At the r²SCAN + spin-orbit coupling level, Ca4ZnO5 [I4] shows a valence-band spin splitting of 0.00 meV and a CB spin splitting of 0.00 meV.